Q: What does r²SCAN+rVV10 give for orthorhombic HgTl₂Te₂ in Ibam, #72?
A: The density is 8.17 g/cm³, the energy above competing phases is 53 meV/atom and the cohesive energy is 2.32 eV/atom.

Task: estimate the the Bethe-Salpeter equation (on r²SCAN's bands) result for orthorhombic aluminum oxybromide in Pmmn, #59 (gap: HSE06).
Answer: binding energy of the lowest singlet exciton by the Bethe-Salpeter equation 0.904 eV, height of the first bright exciton above the lowest singlet 469 meV, total oscillator strength of the first bright exciton 2.69 per nm³, best-polarised oscillator strength of the first bright exciton 8.1 per nm³ and height of the lowest singlet exciton above the lowest triplet 156.7 meV